First-principles data

| crystal | symmetry | case | method | result | experiment |
|---|---|---|---|---|---|
| NaGaTe2 | I4/mcm | (110) surface | r²SCAN+rVV10 | specific surface energy 0.29 J/m^2 | - |
| CaNi2F6 | P-31m | - | r²SCAN+U | elastic constant C11 141 GPa; elastic constant C12 74.3 GPa; elastic constant C13 69.6 GPa; elastic constant C33 97.3 GPa; elastic constant C44 48.4 GPa; elastic constant C15 10.0 GPa | - |
| LaIrSb | Pnma | - | DFT (r2SCAN) | Vzz(La) 3.88 ×10²¹ V/m²; η of the EFG at La 0.18; absolute value of the nuclear quadrupole coupling constant of lanthanum 19.3 MHz; max. NQR freq. (La) 4.12 MHz; Vzz(Sb) 5.23 ×10²¹ V/m²; η of the EFG at Sb 0.18 | - |
| Rb2Te3 | Pnma | V_Te, Wyck. 4c, x/a = 0.24, y/b = 0.25, z/c = 0.78 | hybrid DFT (HSE06) | E(0/-2) - E_VBM 1.10 eV; E_CBM - E(0/-2) 0.29 eV | - |
| Sr3AlSb3 | Cmce | - | r²SCAN + spin-orbit coupling | r2SCAN band gap with spin-orbit coupling 0.66 eV | band gap = 0.7 eV |
| Be4TiN4 | P2/c | - | hybrid DFT (HSE06) | computed bandgap energy 2.36 eV | - |
| TaNi6Zn | P4/mmm | - | DFT (r2SCAN) | bare conduction-electron plasma energy Ep 2.79 eV; lowest unscreened intraband plasma energy over electric-field directions 2.36 eV; lowest plasmon energy 12.74 eV; plasmonic quality factor −ε1/ε2 at 633 nm 0.31; solar energy absorption of an opaque layer 36 %; daylight transmittance of a 10 nm film 15 % | - |
| Sr6Mg7H26 | C2/m | - | DFT (r2SCAN) | linear pressure coefficient of Eg -20.0 meV/GPa; computed ∂Eg/∂(ln V) 0.81 eV; computed V(∂Eg^dir/∂V) 0.71 eV; K 40.7 GPa | - |
| Zr2N2Te | P-3m1 | V_Te (q = 0), pure-element reservoirs, 30-atom supercell | DFT (PBEsol) | formation enthalpy 2.16 eV | - |
| La2SnSi | Amm2 | tin-119 Mössbauer spectra | DFT (r2SCAN) | Sn isomer shift relative to CaSnO3 or SnO2 1.97 mm/s; quadrupole splitting (QS) at the Sn site 1.38 mm/s; Vzz(Sn) -16.1 ×10²¹ V/m²; η of the EFG at Sn 0.46 | - |
| magnesium selenide (MgSe) | R-3m | - | HSE06+D3 | computed bandgap energy 3.38 eV | MgSe (zinc blende, F-43m): band gap = 4.05 eV (300 K) |
| Sr3Ga4O9 | P-1 | Sr_Ga, on the 2i (0.25, 0.75, 0.44) site | r²SCAN with HSE06 band edges | unpaired electron count at charge +2 1; unpaired electron count at charge +1 0.00; unpaired electron count at charge 0 1; unpaired electron count at charge -1 0.00 | - |